{"compound": "LaKSiO4", "space_group": "Pnma", "method": "DFT-r2SCAN", "cell volume V (Z = 4) [Å³]": 388.9}
{"compound": "CsKPtBi2", "space_group": "Pmma", "method": "r²SCAN+rVV10", "cell volume V (Z = 2) [Å³]": 369.2, "volume per atom [Å³]": 36.92}
{"compound": "AlIn2Sb2As", "space_group": "Imm2", "method": "DFT-PBEsol", "cell volume V (Z = 2) [Å³]": 364.3}
{"compound": "CrNaRb2OF5", "space_group": "Fmm2", "method": "r²SCAN+U", "cell volume V (40 atoms) [Å³]": 588.8}